First-principles data

ZnSrCl₄ (space group I4₁/a, no. 88) / r2SCAN and r2SCAN+rVV10 / highest polar longitudinal frequency: 315 cm-1
MoNb₂O₆ (space group P2/c, no. 13) / r2SCAN+U and PBEsol+U / highest polar longitudinal frequency: 733 cm-1
Rb₃VO₈C (space group Cm, no. 8) / r2SCAN / highest polar longitudinal frequency: 1619 cm-1
ScIn(BO3)2 (space group R-3) / r2SCAN / highest polar longitudinal frequency: 1386 cm-1
ZnFe(CO3)2 (space group P-1) / r2SCAN+U and HSE06 / highest polar longitudinal frequency: 1584 cm-1
InSiTe₃ (space group P-31m, no. 162) / r2SCAN and r2SCAN+rVV10 / highest polar longitudinal frequency: 364 cm-1
Ta₃N₅ (space group Cmcm, no. 63) / r2SCAN / highest polar longitudinal frequency: 954 cm-1
CoFeF5 (space group Immm) / r2SCAN+U and HSE06 / highest polar longitudinal frequency: 751 cm-1
Ga₂InAg₃Se₆ (space group I-4, no. 82) / r2SCAN and r2SCAN+rVV10 / highest polar longitudinal frequency: 260 cm-1
InNaSi₂O₆ clinopyroxene / r2SCAN / highest polar longitudinal frequency: 1152 cm-1
Fe₄SrBaO₈ (space group P-31m, no. 162) / PBEsol+U / highest polar longitudinal frequency: 817 cm-1
SnCaN₂ (space group R-3m, no. 166) / r2SCAN / highest polar longitudinal frequency: 621 cm-1
U₂O₉P₂ (space group Cmce, no. 64) / r2SCAN+U and HSE06 / highest polar longitudinal frequency: 1250 cm-1
Ta₂RuO₇F (space group Cmmm, no. 65) / r2SCAN and HSE06 / highest polar longitudinal frequency: 864 cm-1
alpha-V₂Cu₃O₈ (space group P-1, no. 2) / r2SCAN and HSE06 / highest polar longitudinal frequency: 986 cm-1
NaMn(SCN)₃·3H₂O (space group P-3, no. 147) / r2SCAN+rVV10 and HSE06 / highest polar longitudinal frequency: 3707 cm-1
montroydite (HgO) (space group Pnma, no. 62) / r2SCAN and r2SCAN+rVV10 / highest polar longitudinal frequency: 664 cm-1
Sr2NH (space group R-3m) / r2SCAN / highest polar longitudinal frequency: 843 cm-1
Al₂MgTe₂Se₂ (space group P1, no. 1) / r2SCAN and r2SCAN+rVV10 / highest polar longitudinal frequency: 379 cm-1
Sm₂O₂Se (space group P-3m1, no. 164) / r2SCAN / highest polar longitudinal frequency: 545 cm-1
HfGeSe3 (space group Pnma) / r2SCAN and r2SCAN+rVV10 / highest polar longitudinal frequency: 242 cm-1
HgGeSe (space group P3m1, no. 156) / r2SCAN and r2SCAN+rVV10 / highest polar longitudinal frequency: 276 cm-1
VTaSr₂O₆ (space group I4/m, no. 87) / r2SCAN+U and HSE06 / highest polar longitudinal frequency: 779 cm-1
lead-tin yellow type I (SnPb₂O₄) (space group P4₂/mbc, no. 135) / r2SCAN / highest polar longitudinal frequency: 602 cm-1